Calculated properties

r2SCAN+rVV10 with HSE06 band edges predicts that Pr on Ag's site in Rb2AgAs3Se6 (P21/c) (in the growth that favours it most) (remark: further charges may be stable) has a formation energy (charge +2, Fermi level at VBM) of 0.62 eV, a formation energy (charge +1, Fermi level at VBM) of 1.28 eV and a formation energy (charge 0, Fermi level at VBM) of 1.87 eV.

r2SCAN predicts that YSc₆Zr (P-6m2) has an unscreened intraband plasma energy of 2.43 eV, a minimum unscreened plasma energy over polarizations of 1.73 eV, a lowest plasmon energy of 7.81 eV, a plasmonic quality factor −ε1/ε2 at 633 nm of 0.01, a solar-weighted absorptance of an optically thick sample of 44 % and a T_lum (film thickness 10 nm) of 23 %.

r2SCAN with HSE06 band edges predicts that Sr-site La (La_Sr) in Sr₆Y₂Al₄O₁₅ (C2) (2b (0 0.94 0.5), allowed μi giving the lowest defect E_form) (remark: further charges may be stable) has an energy of defect formation with the Fermi level at the gap centre of -1.35 eV.

r2SCAN predicts that ErTl (Pm-3m) has an ε″ (interband, 0.5 eV) of 17, an ε″ (interband, 0.75 eV) of 35, an ε″ (interband, 1 eV) of 48, an ε″ (interband, 1.25 eV) of 38, an ε″ (interband, 1.5 eV) of 28 and an ε″ (interband, 2 eV) of 25.

r2SCAN gives Ir3PtGe4 (Pm) a per-atom electron population of the occupied Ge(4p) states of 2.7 and a Ge 4p-band center vs. EF (occupied states) of -4.24 eV.

r2SCAN shifted to the HSE06 gap gives K₅O₂Cl (I4/mcm) an ordinary refractive index at 589 nm of 1.76 and an index of refraction along c at a wavelength of 589 nm of 1.84.

r2SCAN gives La₆Ru₂N (P2₁/c) a formation energy of -0.54 eV atom⁻¹.

r2SCAN with spin–orbit coupling gives conduction-band electrons in Cu₂SnTe₃ (Imm2) (remark: The undoped crystal's own electrons and holes change the coefficient by 10 μV/K or more up to 10²⁰ per cm³ at 300 K, up to 10²⁰ at 600 K and up to 10²⁰ at 900 K, and the second set's often at heavier doping and lower temperature too. Those values hang on the overlap, and on giving electrons and holes the same relaxation time. r2SCAN can close a real gap. HSE06 gives these bands no gap) a Seebeck coefficient α for a doping density of 1e+18/cm³ at 300 K of 0 μV/K, a Seebeck coefficient α for a doping density of 1e+19/cm³ at 300 K of -1 μV/K, a Seebeck coefficient α for a doping density of 1e+20/cm³ at 300 K of -11 μV/K and a Seebeck coefficient α for a doping density of 1e+21/cm³ at 300 K of -38 μV/K.

r2SCAN gives the (111) surface of PaIr3 (Pm-3m) an E_surf of 2.30 J m⁻².

r2SCAN+rVV10 predicts that the 121Sb nuclear gamma resonance (NGR) spectrum of BiSb₃Te₆ (R3m) has an average isomer shift relative to InSb of -6.19 mm/s.

r2SCAN+rVV10 predicts that NaCl-type CaTe has a net magnetic moment μ of 0.00 μB/atom.

r2SCAN predicts that Be on Ga's site next to Sc on Ga's site in wurtzite GaN (P63mc) has a pairing energy (energy cost of separating the pair) for Be_Ga⁰ + Sc_Ga⁰ → (Be_Ga–Sc_Ga)⁰ of 0.15 eV and a pairing energy (energy cost of separating the pair) for Be_Ga⁻ + Sc_Ga⁰ → (Be_Ga–Sc_Ga)⁻ of 0.07 eV.

MACE-MPA-0 (machine-learned potential) gives LiHfIrGe (F-43m) a cell volume per atom of 15.2 Å^3/atom.

r2SCAN gives V₂Pt₉Ga (P4/mmm) a vanadium electric field gradient (Vzz) of -2.93 ×10²¹ V/m², a ηQ(V) of 0.00, a V quadrupolar coupling constant CQ (absolute value) of 3.68 MHz, a highest NQR transition frequency for V of 0.788 MHz, a gallium electric field gradient (Vzz) of 0.55 ×10²¹ V/m² and a ηQ(Ga) of 0.00.

r2SCAN's bands fitted to HSE06's (with spin-orbit coupling) predicts that K₃SbSe₃ (P2₁3) has an electronic band gap used (HSE06 hybrid functional, spin-orbit effects included) of 3.00 eV.

MACE-MPA-0 (machine-learned potential) predicts that ordered Ga₀.₆₂₅In₀.₃₇₅As (P3m1) (remark: without LO-TO splitting) has a highest phonon wavenumber at q = 0 (without LO–TO splitting) of 241 cm-1.